Calculations on orthorhombic YVFe11 (Imm2, orthorhombic) with r2SCAN yield a distance to the convex hull of 27 meV atom⁻¹, an E_coh of 4.65 eV per atom, a total DOS at the Fermi energy of 0.43 per eV per atom, a γ_bare of 13.1 mJ/(mol K²) and a mass density of 7.24 g/cc. Calculations on tetragonal La2MgNi3Ga4 (P-4m2, tetragonal) with r2SCAN yield a distance to the convex hull of 74 meV atom⁻¹, an E_coh of 4.00 eV per atom, a total DOS at the Fermi energy of 0.68 per eV per atom, a γ_bare of 16.1 mJ/(mol K²) and a mass density of 6.77 g/cc. With r2SCAN+rVV10, we obtain for monoclinic AgTeSe3 (C2/m, monoclinic) a distance to the convex hull of 93 meV atom⁻¹, an E_coh of 2.72 eV per atom, a total DOS at the Fermi energy of 0.25 per eV per atom, a γ_bare of 3.00 mJ/(mol K²), a mass density of 5.52 g/cc and an E_form (SOC) of 0.036 eV per atom. With r2SCAN, we obtain for orthorhombic Pr2Co2Al (Immm, orthorhombic) a distance to the convex hull of 99 meV atom⁻¹, a total DOS at the Fermi energy of 0.57 per eV per atom, a γ_bare of 6.70 mJ/(mol K²), a mass density of 6.75 g/cc and a total magnetization excluding 4f moments of 2.36 μB per formula unit. With r2SCAN, we obtain for tetragonal Y5PdCu4 (P4/mmm, tetragonal) a distance to the convex hull of 30 meV atom⁻¹, an E_coh of 4.38 eV per atom, a total DOS at the Fermi energy of 0.61 per eV per atom, a γ_bare of 14.3 mJ/(mol K²) and a mass density of 6.39 g/cc. Calculations on monoclinic Y6BiAs5 (C2/m, monoclinic) with r2SCAN+rVV10 yield a distance to the convex hull of 28 meV atom⁻¹, an E_coh of 5.35 eV per atom, a total DOS at the Fermi energy of 0.10 per eV per atom, a γ_bare of 2.8 mJ/(mol K²), a mass density of 6.06 g/cc and an E_form (SOC) of -1.687 eV per atom. Calculations on tetragonal La2Pd3ZnSn4 (P-4m2, tetragonal) with r2SCAN yield a distance to the convex hull of 7 meV atom⁻¹, an E_coh of 4.26 eV per atom, a total DOS at the Fermi energy of 0.38 per eV per atom, a γ_bare of 9.1 mJ/(mol K²), a mass density of 8.29 g/cc and an E_form (SOC) of -0.792 eV per atom. Calculations on hexagonal La3ScAs5 (P63/mcm, hexagonal) with r2SCAN yield a distance to the convex hull of 97 meV atom⁻¹, an E_coh of 4.84 eV per atom, a total DOS at the Fermi energy of 0.26 per eV per atom, a γ_bare of 5.58 mJ/(mol K²) and a mass density of 6.41 g/cc. Calculations on Ca3PdSi3 (C2/m) with r2SCAN yield a distance to the convex hull of 10 meV atom⁻¹, an E_coh of 4.17 eV per atom, a total DOS at the Fermi energy of 0.31 per eV per atom, a γ_bare of 5.18 mJ/(mol K²) and a mass density of 3.41 g/cc. Calculations on NbV2MoTe8 (Pmm2) with r2SCAN+rVV10 yield a distance to the convex hull of 76 meV atom⁻¹, an E_coh of 3.97 eV per atom, a total DOS at the Fermi energy of 0.29 per eV per atom, a γ_bare of 8.3 mJ/(mol K²), a mass density of 6.92 g/cc and an E_form (SOC) of -0.406 eV per atom. With r2SCAN, we obtain for hexagonal Ni3Cu (P63/mmc, hexagonal) a distance to the convex hull of 67 meV atom⁻¹, an E_coh of 4.40 eV per atom, a total DOS at the Fermi energy of 0.76 per eV per atom, a γ_bare of 7.16 mJ/(mol K²) and a mass density of 9.27 g/cc. With r2SCAN, we obtain for hexagonal SrGaSi (P63/mmc, hexagonal) a distance to the convex hull of 0.0 meV atom⁻¹, an E_coh of 3.65 eV per atom, a total DOS at the Fermi energy of 0.34 per eV per atom, a γ_bare of 2.40 mJ/(mol K²) and a mass density of 4.30 g/cc. With r2SCAN, we obtain for cubic TiPdCuGa (F-43m, cubic) a distance to the convex hull of 24 meV atom⁻¹, an E_coh of 4.36 eV per atom, a total DOS at the Fermi energy of 0.43 per eV per atom, a γ_bare of 4.00 mJ/(mol K²) and a mass density of 8.43 g/cc. With r2SCAN, we obtain for orthorhombic SrCoSn2 (Cmcm, orthorhombic) a distance to the convex hull of 120 meV atom⁻¹, an E_coh of 3.59 eV per atom, a total DOS at the Fermi energy of 0.40 per eV per atom, a γ_bare of 3.80 mJ/(mol K²), a mass density of 6.33 g/cc and an E_form (SOC) of -0.334 eV per atom. With r2SCAN, we obtain for orthorhombic BaIn2GaGe (Imm2, orthorhombic) a distance to the convex hull of 84 meV atom⁻¹, an E_coh of 3.13 eV per atom, a total DOS at the Fermi energy of 0.22 per eV per atom, a γ_bare of 2.65 mJ/(mol K²) and a mass density of 6.30 g/cc. With r2SCAN+rVV10, we obtain for rhombohedral MnHf3Te8 (R-3m, rhombohedral) a distance to the convex hull of 39 meV atom⁻¹, an E_coh of 4.43 eV per atom, a total DOS at the Fermi energy of 0.30 per eV per atom, a γ_bare of 8.4 mJ/(mol K²), a mass density of 7.26 g/cc and an E_form (SOC) of -0.800 eV per atom.